HSE06+D3 predicts that SbH₄Br (P4/nmm) has a unit-cell volume of 184.1 Å³ and a number of formula units Z of 2.
r2SCAN+U+rVV10 gives Rb₃NaTi₂Cl₉ (Cm) a unit cell volume (30 atoms) of 785.7 Å³.